Simulation summary

Crystal  Symmetry  Case  experiment  Theory  Remark  Result
AuEuSrSb  F-43m  -  -  HSE06  -  calculated band gap 0.5 eV
fcc Ag  -  -  C44 45.3 GPa (single crystal, 298 K)  PBE+D3  -  elastic constant C33 136 GPa; elastic constant C44 53.7 GPa; elastic constant C66 53.7 GPa
VK3O4  Pnma  -  -  r2SCAN  -  net magnetic moment 0.0 μB per atom
Be4Te3Se  P-4m2  tellurium antisite on the selenium site, Δμ at the growth limit of lowest defect ΔH_f  -  r2SCAN with HSE06 band edges  Its formation energy is below zero at every Fermi level, so either the crystal takes up this defect in bulk, or a competing phase that would limit it isn't listed  formation energy with Fermi level in mid gap -0.16 eV
GaSr2SbS5(1 0 0) surface  Pnma  -  -  r2SCAN+rVV10  -  surface energy 0.4 J/m²
FeMn5  C2/m  -  -  r2SCAN  -  states at the Fermi level 0.65 per eV per atom
Ti4MnFe3  P4/mmm  -  -  r2SCAN with spin–orbit coupling  -  magnetic anisotropy constant -0.082 MJ/m³; magnetic anisotropy energy -0.053 meV per magnetic atom
CdHg3Ca4  R-3m  -  -  r2SCAN  -  absorption of a small sphere in water (400 to 700 nm) 39 μm²/μm³; absorption of a small sphere in water (700 to 1350 nm) 5.0 μm²/μm³
Mg2C3  C2/m  nitrogen replacing carbon, 4i site at (0.2, 0, 0.24)  -  r2SCAN with HSE06 band edges  -  unpaired electrons (charge +1) 0.00; unpaired electrons (charge 0) 1; unpaired electrons (charge -1) 0.00
SnO1.262S0.738  P42/mnm  random alloy  -  r2SCAN  The cell didn't keep the structure that is given, since its atoms moved up to 1.6 Å from their sites, so its values are those of a distorted form  mean lengths of the given structures bonds (Sn–O) 2.23 Å; mean lengths of the given structures bonds (Sn–S) 2.59 Å
Co2Sb2O5  P2_1/c  -  -  r2SCAN+U+rVV10  -  largest atomic moment 2.49 μB; magnetisation 0.00 T; lead of parallel spins over the best other order -17 meV per magnetic atom
Ac2LiNaO2Te2(0 0 1) surface  P4/nmm  -  -  HSE06, as a correction to r2SCAN+rVV10  -  surface ionisation energy by HSE06 at the most stable face 3.80 eV; surface electron affinity by HSE06 0.65 eV